Calculated properties

SnMoSe$_{4}$ (P3m1); DFT (LDA); ΔH$_{f}$ -0.29 eV/atom
Sr$_{3}$La$_{2}$Al$_{2}$O$_{9}$ (I4/mmm); DFT-r2SCAN; ΔH$_{f}$ -3.39 eV/atom
AcPtH2 (R-3m); DFT-r2SCAN; ΔH$_{f}$ -0.81 eV/atom
BaCaGe$_{4}$ (P6/mmm); DFT-PBEsol; ΔH$_{f}$ -0.48 eV/atom
CsBaCl$_{3}$ (Cmcm); DFT-PBE; ΔH$_{f}$ -2.36 eV/atom
LiTlO2 (I41/amd); r2SCANh; ΔH$_{f}$ -1.22 eV/atom
Sm$_{2}$Ni$_{3}$Si$_{5}$ (Ibam); DFT-PBE; ΔH$_{f}$ -0.79 eV/atom
Be$_{2}$CrF$_{6}$ (P$\bar{1}$); r2SCAN+U; ΔH$_{f}$ -3.21 eV/atom
ReTcB$_{4}$ (P$\bar{6}$m2); DFT-r2SCAN; ΔH$_{f}$ -0.47 eV/atom
CsLiAu$_{2}$Cd (I$\bar{4}$m2); DFT-r2SCAN; ΔH$_{f}$ -0.32 eV/atom
RaPdO$_{2}$ (Cmcm); r2SCAN+rVV10; ΔH$_{f}$ -1.76 eV/atom
Pb$_{3}$O$_{4}$ (C2/m); DFT-r2SCAN; ΔH$_{f}$ -1.12 eV/atom; vs lab value: Pb3O4 (P42/mbc): formation enthalpy -718.4 kJ/mol (298.15 K)
LaMnPt (Pnma); DFT-r2SCAN; ΔH$_{f}$ -0.81 eV/atom
LaYNi$_{4}$ (F$\bar{4}$3m); DFT-r2SCAN; ΔH$_{f}$ -0.29 eV/atom
Ca$_{4}$Cu$_{2}$P$_{3}$I (P$\bar{3}$m1); DFT-r2SCAN; ΔH$_{f}$ -1.17 eV/atom
BaFeN (P4/nmm); r2SCAN+rVV10; ΔH$_{f}$ -0.27 eV/atom
PuNi3-type YNi$_{3}$; DFT-r2SCAN; ΔH$_{f}$ -0.35 eV/atom
La2CoReO6 (P21/c); DFT-r2SCAN; ΔH$_{f}$ -2.61 eV/atom
MgAgAlSb2 (P3m1); DFT-r2SCAN; ΔH$_{f}$ -0.13 eV/atom
LiBa2AgH6 (P4/mmm); DFT-HSE06; ΔH$_{f}$ -0.44 eV/atom
ReAlSi (Cmcm); DFT-r2SCAN; ΔH$_{f}$ -0.47 eV/atom
cerussite (PbCO$_{3}$); DFT-r2SCAN; ΔH$_{f}$ -1.49 eV/atom; vs lab value: formation enthalpy -700 kJ/mol, or -1.451 eV/atom (cerussite, 298 K)
KSc(SO$_{4}$)$_{2}$ (P$\bar{3}$m1); PBE0; ΔH$_{f}$ -2.15 eV/atom
MgAgAs (F-43m); PET-OMAD-S (machine-learned potential); ΔH$_{f}$ -0.22 eV/atom
W$_{7}$Ta (Pm$\bar{3}$); DFT-PBEsol; ΔH$_{f}$ 0.10 eV/atom
CoAu$_{2}$CrO$_{4}$ (P$\bar{3}$m1); r2SCAN+U; ΔH$_{f}$ -1.21 eV/atom
Ba$_{2}$MgBr$_{6}$ (Fm$\bar{3}$m); DFT-PBE; ΔH$_{f}$ -1.89 eV/atom
BaTl$_{2}$Ga$_{2}$ (I4/mmm); DFT-r2SCAN; ΔH$_{f}$ -0.38 eV/atom
NaLi$_{7}$Se$_{4}$ (P$\bar{4}$3m); DFT-PBEsol; ΔH$_{f}$ -1.21 eV/atom
Hf$_{2}$CoCuSn$_{2}$ (P$\bar{4}$m2); DFT-r2SCAN; ΔH$_{f}$ -0.45 eV/atom
B$_{4}$P$_{3}$N (Cm); r2SCAN+rVV10 (remark: doubtful: it includes the strain energy of another functional's geometry); ΔH$_{f}$ -0.34 eV/atom
D022 NbGa$_{3}$; DFT-PBEsol; ΔH$_{f}$ -0.37 eV/atom